First-principles data

Tl₃Zn₂PdF₉ in P3̄m1, no. 164 | r²SCAN | calculated E_g 1.89 eV
Hf₂ZrIrN in Cmcm, no. 63 | r²SCAN | elastic constant C11 270 GPa | elastic constant C12 156 GPa | elastic constant C13 137 GPa | elastic constant C22 288 GPa | elastic constant C23 135 GPa | elastic constant C33 331 GPa
monoclinic NiP2 in C2/c | GGA-PBEsol | E_form -0.43 eV atom⁻¹; vs measured: formation enthalpy -40 kcal/mol (298 K)
Cs₂MnCl₆(110) surface in Fm3̄m, no. 225, 7.2 Å film | GGA-PBEsol | largest on-site spin moment 2.762 μB
C₁₀H₁₀Li₂O₈S₂ in P2₁/c, no. 14 | r²SCAN+rVV10 | elastic constant C44 10.1 GPa | elastic constant C55 6.3 GPa | elastic constant C66 6.2 GPa | elastic constant C15 14.1 GPa | elastic constant C25 3.6 GPa | elastic constant C35 -3.7 GPa
La2MnInS5 in Cmc21 | r²SCAN | centroid of the occupied In 5s PDOS (E_F = 0) -4.78 eV | number of electrons in occupied 5p states per In atom 1.3 | number of electrons in occupied 3p states per S atom 4.7 | centroid of the occupied S 3p PDOS (E_F = 0) -4.03 eV
AgSb₃O₆ in P2/m, no. 10 | DD-RSH-CAM | calculated E_g 2.76 eV
Y₄ScIr₅ in P4/mmm, no. 123 | r²SCAN | shear modulus 51.3 GPa | modulus of elasticity in tension 138 GPa | lateral contraction ratio ν 0.34 | crystal density 11.8 g/cm³ | bulk modulus B 145 GPa | elastic anisotropy (universal index) 0.40
InGa8Al2 in C2/m | r²SCAN | DOS(E_F) 0.33 per eV per atom
Ca2LaIn9 in P4/mmm, Sr substituting for Ca, 1 in 4 | OFR2 (remark: doubtful: it includes the strain energy of another functional's geometry) | energy of substitution 0.09 eV
Tl₃Mn₂Br₈ in C2/m, no. 12 | r²SCAN+U+rVV10 | net spin moment 0.69 μ_B/atom
Rh₂Pd₄Pt₅ in C2/m, no. 12 | r²SCAN | nearest-neighbour spacing d(Rh–Rh) 2.71 Å | nearest-neighbour spacing d(Pt–Pt) 2.73 Å | nearest-neighbour spacing d(Pd–Pd) 2.74 Å